crystal	space group	case	functional	remark	result	experiment
ScInS2	R-3m	-	DFT-PBEsol	doubtful: the gap is so narrow that the bands may be inverted	electron effective mass m* 0.94 m₀	-
La2GeSe	Pmmn	-	r2SCAN+rVV10	-	opaque-surface solar absorptance α_sol 63 %; luminous transmittance T_lum for a 10 nm thin film 47 %; spectral width of the hyperbolic regime 0.00 eV; ⟨ε2^inter⟩ (800–2500 nm) 15	-
SnZn₂Ir₄Mg	P4/mmm	-	DFT (r2SCAN)	-	DOS(EF) 0.23 per eV per atom	-
Ir₆CoV	P4/mmm	-	r2SCAN + SOC	-	m_orb(Co) for M ∥ c 0.108 μ_B	-
U2FeAl20	I-42m	-	DFT (r2SCAN)	-	volume 17 Å3/atom	-
orthorhombic FeSe₂	-	-	DFT (r2SCAN)	-	highest polar LO phonon frequency 353 cm⁻¹	-
Ta₃SiC₂(101̄0) surface	P6₃/mmc	outermost layer 0.5 Si (out of TaSi), subsurface Ta (out of TaC), C (out of TaC), TaSi₀.₅ (out of TaSi) and TaC	DFT (r2SCAN)	-	surface formation energy 1.7 J m-2	-
Sc4FeAl3	P4/mmm	(110) surface, 6.8 Å film	hybrid DFT (HSE06)	-	workfunction 4.1 eV	-
CaSiO₃	Cmcm	-	DFT (r2SCAN)	-	lowest ω_opt(Γ) (< 0 if imaginary) 184.7 cm⁻¹; average lattice thermal conductivity at 300 K 24.64 W/m·K; isotopically pure lattice thermal conductivity κ_pure at 300 K, averaged over x, y and z 25.06 W/m·K	CaSiO3 (wollastonite, P-1): thermal conductivity = 2.6 W/(m K) (ceramic)
CuAgS(100) surface	Pnma	slab thickness = 4.0 Å	BLYP+D3	doubtful: it includes the strain energy of another functional's geometry	surface formation energy 1.5 J m-2	-
Ag3TaS4	Pmn21	-	r2SCAN + SOC	-	spin-splitting energy ΔE (VB) 0.00 meV; valence-band spin-splitting coefficient α 0.12 eV Å; spin splitting of the conduction band 8 meV; CB spin-splitting coefficient α 0.17 eV Å	-
Ti₂MnGeO₆	R3	T/K = 300	r2SCAN+U	-	100 × F_cubic/F_harmonic at classical thermal displacements 16; percentage of the inverse lifetime of heat-carrying phonons due to four-phonon collisions 12; coherences' conductivity κC as a percentage of total lattice thermal conductivity 42	-
sulvanite-type VCu₃Te₄	P4̄3m	F incorporated on the Te sublattice, at the allowed chemical potentials that minimize its formation energy	r2SCAN+rVV10 with HSE06 band edges	-	formation energy in the +1 charge state with the Fermi level at the valence band maximum 1.89 eV; formation energy in the 0 charge state with the Fermi level at the valence band maximum 2.25 eV; formation energy in the -1 charge state with the Fermi level at the valence band maximum 2.99 eV	-
MgBa₂S₂BrCl	I4mm	-	rev-vdW-DF2	doubtful: the cell isn't fully relaxed	electron effective mass m* 0.40 m₀	-
GaCa₃O	Imma	-	DFT (r2SCAN)	-	magnetization M 0.0 μB per atom	-
Gd2(BO3)F3	P21/c	-	DFT (r2SCAN)	-	computed lowest direct bandgap 4.56 eV	-